Calculated properties

| crystal | symmetry | method | resistivity times mean free path along worst axis [×10⁻¹⁶ Ω m²] |
|---|---|---|---|
| ordered NiGa0.25Al0.75 | P4/mmm | r2SCAN | 8.17 |